Simulation summary

Within r²SCAN, La3Ir2Zn intermetallic (space group Pnma) is found to have a mean net atomic charge of La from Bader analysis of 1.30 e, a mean net atomic charge of Ir from Bader analysis of -1.85 e and a mean net atomic charge of Zn from Bader analysis of -0.21 e.
ordered Ba2SeI0.5Br0.5 (space group P2/m) was studied in r²SCAN, where its lattice parameter a equals 8.169 Å, its length of lattice vector b equals 4.725 Å and its unit-cell edge length c equals 8.326 Å.
Within r²SCAN+rVV10 with HSE06 band edges, an interstitial H atom in MgGa2Se2S2 (space group R-3m) (optimal growth conditions for forming the defect) is found to have an energy of formation for net charge +1 with the electron chemical potential at the VBM of -0.13 eV and an energy of formation for net charge -1 with the electron chemical potential at the VBM of 3.66 eV.
Zr2FeIn (space group P4/mmm) was studied in r²SCAN, where its L* equals 78, its redness (a*) equals -1, its yellowness (b*) equals 1 and its chroma in the CIE L*a*b* colour space equals 2.
Ti4NiGa3 intermetallic (space group Pmm2) was studied in r²SCAN, where its EFG V_zz (Ni) equals 3.16 ×10²¹ V/m², its η_Q(Ni) equals 0.13, its magnitude of the Ni quadrupole coupling constant equals 12.4 MHz and its maximum nickel nuclear quadrupole resonance (NQR) frequency equals 6.21 MHz.
Within r²SCAN, a (10-10) slab of hafnium ruthenium silicide HfRuSi (space group P-62m) (Hf-terminated, with Si beneath) is found to have a surface formation energy of 2.7 J/m2.
Within r²SCAN+rVV10, Zr2CuGa3 intermetallic (space group Cm) is found to have a magnetic moment per atom of 0.0 μB per atom.
Holes in SrZrGe2O7 (space group C2) was studied in HSE06 + SOC, where its maximum S²σ/τ at 300 K equals 11 ×10¹⁰ W/(m K² s), its maximum S²σ/τ at 600 K equals 17 ×10¹⁰ W/(m K² s) and its maximum S²σ/τ at 900 K equals 17 ×10¹⁰ W/(m K² s).
Within r²SCAN+rVV10 with HSE06 band edges, rhombohedral KBiS2(10-14) on a tetragonal BaTiO3(210) substrate is found to have a VBO (film relative to the substrate) of 1.24 eV and a CBO (film relative to the substrate) of -0.350 eV.
Within r²SCAN, the lanthanum gold indium silicide La2Au4InSi3 (space group P-4m2) is found to have a real relative permittivity (n² − k²) at 633 nm of 5.4 and an imaginary permittivity ε″ at 633 nm of 22.
Within r²SCAN, a neutral Pb vacancy (site 3 of 3) in ordered PbSe0.6Te0.4 (space group Immm) (30-atom supercell, elemental reference states) is found to have an E_form of 2.2 eV.
A Bi-on-Sr antisite in SrBi6O4(PO4)4 (space group P-1) was studied in r²SCAN with HSE06 band edges, where its emission linewidth at 300 K for hole capture by the 0 charge state equals 0.70 eV.
the strontium ruthenium oxide Sr2Ru7O18 (space group P-1) was studied in HSE06, where its smallest eigenvalue of the electron effective-mass tensor equals 3.5 m_e, its maximum electron effective mass m*_e,max over all directions equals 6.5 m_e, its electron DOS effective mass equals 5.3 m_e, its effective density of states at the conduction band edge at 300 K equals 3.1e+20 cm⁻³, its hole mass equals 7.6 m_e and its hole effective mass along the lightest direction equals 3.5 m_e.
Fe4Pd4Pt intermetallic (space group I4/mmm) was studied in r²SCAN, where its mean net atomic charge of Fe from Bader analysis equals 0.52 e, its mean net atomic charge of Pd from Bader analysis equals -0.37 e and its mean net atomic charge of Pt from Bader analysis equals -0.62 e.
C32H20Cu2Mo4N4O17 (space group P-1) was studied in r²SCAN+rVV10, where its local magnetic moment on Cu equals 0.66 μB.
LuIrSi (space group Pnma) was studied in r²SCAN + SOC (remark: The undoped crystal's own electrons and holes change the coefficient by 10 μV/K or more up to 10²¹ per cm³ at 300 K, up to 10²¹ at 600 K and up to 10²¹ at 900 K, and the second set's often at heavier doping and lower temperature too. Those values, of which some even have their sign reversed, hang on the overlap, and on giving electrons and holes the same relaxation time. HSE06 gives these bands no gap), where its intrinsic Seebeck coefficient at 300 K with DOS scattering equals 1 uV/K, its intrinsic Seebeck coefficient at 600 K with DOS scattering equals -7 uV/K and its intrinsic Seebeck coefficient at 900 K with DOS scattering equals -15 uV/K.